When ThIr2B2 (space group #70) is calculated with r²SCAN, the magnetic moment is 0.00 μB per formula unit.